compound & symmetry & theory & result & observed \\
\hline
FrBH4 & F-43m & r²SCAN & energy above hull 0.0 meV/atom; density 3.74 g/cm³; formation energy with spin-orbit coupling -0.431 eV/atom & - \\
Ba3As2P4O16 & C2/c & r²SCAN & energy above hull 0.0 meV/atom; cohesive energy 5.40 eV/atom; density 4.16 g/cm³ & - \\
Li3TlN4O12 & R32 & r²SCAN & energy above hull 38 meV/atom; cohesive energy 3.88 eV/atom; density 3.43 g/cm³; formation energy with spin-orbit coupling -0.872 eV/atom & - \\
Rb2Cu2PuS4 (rubidium copper plutonium sulfide) & C2/m & r²SCAN & energy above hull 0.0 meV/atom; cohesive energy 4.01 eV/atom; density 5.25 g/cm³; formation energy with spin-orbit coupling -1.307 eV/atom & - \\
MgZnTe2 (magnesium zinc telluride) & R3m & r2SCAN+rVV10 & energy above hull 24 meV/atom; cohesive energy 2.88 eV/atom; density 4.66 g/cm³; formation energy with spin-orbit coupling -0.748 eV/atom & - \\
Mn3(PO4)2 & P21/c & r2SCAN+U & energy above hull 9 meV/atom; density 3.36 g/cm³ & Mn3(PO4)2 (phase not stated): density = 3.798 g/cm³ (X-ray cell) \\
CuP4Se3Cl & P21/c & r2SCAN+rVV10 & energy above hull 17 meV/atom; cohesive energy 3.32 eV/atom; density 3.53 g/cm³ & - \\
LiTl2Cr3F12 & C2 & r2SCAN+U & energy above hull 13 meV/atom; density 4.97 g/cm³; formation energy with spin-orbit coupling -2.817 eV/atom & - \\
ScYCS & P6_3mc & r²SCAN & energy above hull 52 meV/atom; cohesive energy 6.17 eV/atom; density 4.28 g/cm³ & - \\
C14H11N3O2 & P-1 & r2SCAN+rVV10 & energy above hull 316 meV/atom; cohesive energy 5.15 eV/atom; density 1.43 g/cm³ & - \\
CsRb2InBi2 intermetallic & Ibam & r2SCAN+rVV10 & energy above hull 24 meV/atom; cohesive energy 2.18 eV/atom; density 4.96 g/cm³; formation energy with spin-orbit coupling -0.486 eV/atom & - \\
Na2Cd3Cl8 (sodium cadmium chloride) & C2/m & r2SCAN+rVV10 & energy above hull 16 meV/atom; cohesive energy 2.92 eV/atom; density 3.36 g/cm³ & - \\
KRhSnO4 (potassium rhodium tin oxide) & Imma & r²SCAN & energy above hull 135 meV/atom; cohesive energy 4.41 eV/atom; density 5.51 g/cm³; formation energy with spin-orbit coupling -1.425 eV/atom & - \\
PbAcInCl6 & P42nm & r2SCAN+rVV10 & energy above hull 141 meV/atom; cohesive energy 3.83 eV/atom; density 3.94 g/cm³; formation energy with spin-orbit coupling -1.848 eV/atom & - \\
CsU2O6 (cesium uranium oxide) & Imma & r2SCAN+U & energy above hull 0.0 meV/atom; density 6.64 g/cm³ & CsU2O6 (α, rhombohedral): density = 7.107 g/cm³ (single crystal, calculated from X-ray cell, X-ray diffraction) \\
Bi2MgPtO6 & P21/c & r²SCAN & energy above hull 20 meV/atom; cohesive energy 4.34 eV/atom; density 9.68 g/cm³; formation energy with spin-orbit coupling -1.357 eV/atom & - \\